First-principles data

| Compound | Space group | System | Theory | Remark | Result | experiment |
|---|---|---|---|---|---|---|
| AgPd4Sn | F-43m | - | PBEsol+DMFT | - | Sommerfeld coefficient γ 8.142 mJ/(mol K²) | - |
| CaMn2SbO4 | C2/c | - | r2SCAN+U | - | energy above the convex hull 288 meV atom⁻¹; total density of states (TDOS) at E_F 0.05 per eV per atom; bare Sommerfeld coefficient 1.04 mJ/(mol K²); mass per unit volume 5.20 g/cm3; DFT+SOC formation energy -1.870 eV per atom | - |
| ordered Ba0.5Sr0.25Ca0.25S | P2/m | - | r2SCAN+rVV10 | - | heat capacity at constant volume (50 K) 15.4 J/(mol K); heat capacity at constant volume (100 K) 33.2 J/(mol K); heat capacity at constant volume (200 K) 44.6 J/(mol K); heat capacity at constant volume (298 K) 47.4 J/(mol K); heat capacity at constant volume (600 K) 49.2 J/(mol K); heat capacity at constant volume (1000 K) 49.6 J/(mol K) | - |
| Li6UTi2N6 | P-31m | - | r2SCAN meta-GGA | - | energy above the convex hull 67 meV atom⁻¹; atomisation energy per atom 4.70 eV per atom; total density of states (TDOS) at E_F 0.15 per eV per atom; bare Sommerfeld coefficient 5.2 mJ/(mol K²); mass per unit volume 5.26 g/cm3; DFT+SOC formation energy -1.180 eV per atom | - |
| SrRhGa | P4/nmm | +1.5% (001) biaxial strain, out-of-plane dimension fixed | PBEsol+DMFT | - | Sommerfeld coefficient γ 1.902 mJ/(mol K²) | - |
| CuAu5Al | Cmcm | - | r2SCAN meta-GGA | - | energy above the convex hull 57 meV atom⁻¹; atomisation energy per atom 3.63 eV per atom; total density of states (TDOS) at E_F 0.25 per eV per atom; bare Sommerfeld coefficient 4.06 mJ/(mol K²); mass per unit volume 15.09 g/cm3; DFT+SOC formation energy -0.127 eV per atom | - |
| aluminum boron germanium titanium oxide glass (B/(Al+B+Ge+Ti) = 0.22, Ge/(Al+B+Ge+Ti) = 0.16, Ti/(Al+B+Ge+Ti) = 0.05) | - | - | r2SCAN+rVV10 | a learned potential made the glass | phonon entropy S_ph (T = 300 K) 1.68 k_B per atom; ZPE 96.4 meV atom⁻¹ | - |
| CePdIn2 | Cmcm | - | r2SCAN meta-GGA | - | energy above the convex hull 0.0 meV atom⁻¹; atomisation energy per atom 3.94 eV per atom; total density of states (TDOS) at E_F 0.68 per eV per atom; bare Sommerfeld coefficient 6.44 mJ/(mol K²); mass per unit volume 8.48 g/cm3 | - |
| Pt2InGe | Pmmn | - | r2SCAN meta-GGA | - | energy above the convex hull 1 meV atom⁻¹; atomisation energy per atom 4.99 eV per atom; total density of states (TDOS) at E_F 0.34 per eV per atom; bare Sommerfeld coefficient 3.16 mJ/(mol K²); mass per unit volume 12.94 g/cm3; DFT+SOC formation energy -0.544 eV per atom | - |
| lanthanum silicon aluminum oxide glass (Si/(La+Si+Al) = 0.36, Al/(La+Si+Al) = 0.25) | - | - | r2SCAN+rVV10 | a learned potential made the glass | phonon entropy S_ph (T = 300 K) 2.24 k_B per atom; ZPE 81.3 meV atom⁻¹ | - |
| NbRh2Al3 | P4/mmm | - | PBEsol+DMFT | - | Sommerfeld coefficient γ 6.564 mJ/(mol K²) | - |
| TiSn2 | Fddd | - | r2SCAN+DMFT at 600 K with a fixed double counting | - | magnetic-ion contribution to the states at the poorer edge of the DMFT gap (0 if there is no gap or a wide band sets it) 0.00 %; electronic heat capacity coefficient by DMFT 5.643 mJ/(mol K²) | - |
| YCBr | C2/m | - | r2SCAN+rVV10 | - | energy above the convex hull 0.0 meV atom⁻¹; atomisation energy per atom 5.82 eV per atom; total density of states (TDOS) at E_F 0.24 per eV per atom; bare Sommerfeld coefficient 1.71 mJ/(mol K²); mass per unit volume 4.67 g/cm3 | - |
| 2H-germanium (Ge) | - | - | r2SCAN meta-GGA | - | phonon entropy at 50 K 3.2 J/(mol K); phonon entropy at 100 K 10.0 J/(mol K); phonon entropy at 200 K 22.4 J/(mol K); phonon entropy at 298 K 31.2 J/(mol K); phonon entropy at 600 K 47.9 J/(mol K); phonon entropy at 1000 K 60.5 J/(mol K) | Ge (cubic, Fd-3m): standard entropy 31.1 J/(mol K) (298 K) |
| CrNi8 | I4/mmm | - | r2SCAN meta-GGA | - | energy above the convex hull 30 meV atom⁻¹; atomisation energy per atom 4.49 eV per atom; total density of states (TDOS) at E_F 1.06 per eV per atom; bare Sommerfeld coefficient 22.59 mJ/(mol K²); mass per unit volume 8.96 g/cm3 | - |
| Ca2Pt3Ge4 | Cmce | - | r2SCAN meta-GGA | - | energy above the convex hull 97 meV atom⁻¹; atomisation energy per atom 4.80 eV per atom; total density of states (TDOS) at E_F 0.39 per eV per atom; bare Sommerfeld coefficient 8.37 mJ/(mol K²); mass per unit volume 9.71 g/cm3; DFT+SOC formation energy -0.709 eV per atom | - |
| Pd3AgGe | P4/nmm | - | PET-MAD, harmonic, on a structure that the potential relaxed and DFT didn't | - | MLIP ratio of the top to the bottom of the first phonon gap (1 if gapless) 1.16; zero-point vibrational energy (ZPVE) from a machine-learning interatomic potential 26.3 meV atom⁻¹; S_vib (298 K, MLIP) 185.0 J/(mol K) | - |
| Hf4NiGa | P4/mcc | - | r2SCAN+DMFT at 600 K with a fixed double counting | - | magnetic-ion contribution to the states at the poorer edge of the DMFT gap (0 if there is no gap or a wide band sets it) 0.00 %; electronic heat capacity coefficient by DMFT 14.28 mJ/(mol K²) | - |
| MgP2 | P4_32_12 | - | r2SCAN meta-GGA | - | phonon entropy at 50 K 5.1 J/(mol K); phonon entropy at 100 K 18.9 J/(mol K); phonon entropy at 200 K 48.0 J/(mol K); phonon entropy at 298 K 71.4 J/(mol K); phonon entropy at 600 K 119.4 J/(mol K); phonon entropy at 1000 K 156.6 J/(mol K) | - |
| alpha-quartz germanium dioxide (GeO2) | - | - | r2SCAN meta-GGA | - | heat capacity at constant volume (50 K) 9.6 J/(mol K); heat capacity at constant volume (100 K) 23.1 J/(mol K); heat capacity at constant volume (200 K) 41.1 J/(mol K); heat capacity at constant volume (298 K) 52.2 J/(mol K); heat capacity at constant volume (600 K) 66.6 J/(mol K); heat capacity at constant volume (1000 K) 71.7 J/(mol K) | heat capacity 52.09 J/(mol K) (trigonal, C8 type, 298 K) |
| CaY4Te5 | I4/m | - | r2SCAN+rVV10 | - | energy above the convex hull 36 meV atom⁻¹; atomisation energy per atom 4.82 eV per atom; total density of states (TDOS) at E_F 0.50 per eV per atom; bare Sommerfeld coefficient 11.9 mJ/(mol K²); mass per unit volume 5.86 g/cm3; DFT+SOC formation energy -1.602 eV per atom | - |
| YTiN2 | R-3m | - | PBEsol+DMFT | - | Sommerfeld coefficient γ 3.252 mJ/(mol K²) | - |
| YCuZnIn | F-43m | - | r2SCAN meta-GGA | - | energy above the convex hull 93 meV atom⁻¹; atomisation energy per atom 3.34 eV per atom; total density of states (TDOS) at E_F 0.26 per eV per atom; bare Sommerfeld coefficient 2.44 mJ/(mol K²); mass per unit volume 7.39 g/cm3 | - |
| Ta2NbCo9 | R-3m | - | r2SCAN meta-GGA | - | energy above the convex hull 28 meV atom⁻¹; atomisation energy per atom 5.47 eV per atom; total density of states (TDOS) at E_F 0.74 per eV per atom; bare Sommerfeld coefficient 20.9 mJ/(mol K²); mass per unit volume 11.5 g/cm3; DFT+SOC formation energy -0.067 eV per atom | - |